Within r²SCAN, Ba3Pt2 (No. 148) is found to have a density ρ of 7.85 g/cm^3, a signed distance to the hull of all other phases (positive above) of 20 meV atom⁻¹, an atomisation energy per atom of 4.27 eV/atom and a DOS at the Fermi level of 0.48 per eV per atom.